{"formula": "CaMg4Ge3", "sg": "P4/mmm", "xc": "r²SCAN", "absorption cross section per unit volume of a small sphere in water from 400 to 700 nm [μm²/μm³]": 7.3, "absorption cross section per unit volume of a small sphere in water from 700 to 1350 nm [μm²/μm³]": 1.4}
{"formula": "CsNpOsO6", "sg": "Imma, #74", "xc": "r²SCAN", "effective mass of electrons [m_e]": 2.50}